Simulation summary

monoclinic ScAgSi2O6 (C2/c) was studied in r2SCAN, where its principal EFG component V_zz at the Si site equals -3.15 ×10²¹ V/m² and its asymmetry parameter of the electric field gradient at Si equals 0.13.
Pm-3m NiAl(110) on Fdd2 Au2O3(110) was studied in r²SCAN+rVV10 with HSE06 band edges (remark: this method failed a lab check: a barrier's change between two metals on one substrate), where its electron barrier height equals 1.00 eV and its hole barrier height equals 1.50 eV.